With HSE, we obtain for Ga on Ti's site next to Mg on Ti's site in rutile TiO2 (P42/mnm) (remark: sensitive to the host's soft mode; the host may rearrange around Ga_Ti–Mg_Ti(+2); shallow levels aren't counted) a max. stable charge state of 2 e. With HSE, we obtain for a pair made of a C substitutional on Al and H in an interstitial position in corundum (Al₂O₃) (remark: C_Al–H_i(+2) may not be converged; shallow levels aren't counted) a max. stable charge state of 2 e. Calculations on a pair made of a F substitutional on O and an Y substitutional on Hf in monoclinic HfO₂ with HSE (remark: shallow levels aren't counted) yield a max. stable charge state of 1 e and a lowest stable q of -1 e. Calculations on a pair made of substitutional Pt and substitutional S in diamond cubic Si with HSE (remark: shallow levels aren't counted) yield a max. stable charge state of 2 e and a lowest stable q of -2 e. Calculations on an O substitutional on As in zinc blende GaAs with HSE (remark: shallow levels aren't counted) yield a max. stable charge state of 1 e. Calculations on Be on Si's site next to interstitial F in 4H-SiC (P63mc) with HSE (remark: the host may rearrange around Be_Si–F_i(+1); Be_Si–F_i can rearrange into a lower defect; shallow levels aren't counted) yield a max. stable charge state of 1 e.